When CoSb/ZrO2 is calculated with r2SCAN meta-GGA (remark: a learned potential made the glass; this method failed a lab check: effective work function on HfO₂), the Φm,eff is 4.691 eV.
We ran r2SCAN with HSE06 band edges on a N atom occupying a C lattice site (N(C)) in 8H-SiC (site 2b at 1/3 2/3 0.84) (remark: further charges may be stable) and found that its ε(1+/0) − Ev is 2.60 eV and its Ec − ε(1+/0) is 0.05 eV. Experiment gives SiC (4H, P63mc) a defect level below the conduction band of 124 meV, or 0.124 eV (for N, donor, cubic-like site, photoluminescence) and a defect level below the conduction band of 0.066 eV (for N, donor).
We ran r2SCAN+rVV10 on Cs2AgPmCl6 (space group Fm-3m) (remark: 4f levels left out) and found that its hull distance is 0.0 meV/atom and its calculated density is 3.90 g/cc.
When a neutral vacant Si site (Va(Si)) (next to 1 Ge, 5 Mo and 3 Ti) in Ti5Mo5Ge3Si3 (space group Cm) (32-atom cell, from the pure elements) is calculated with DFT-LDA (remark: doubtful: it includes the strain energy of another functional's geometry), the energy of formation is 3.06 eV.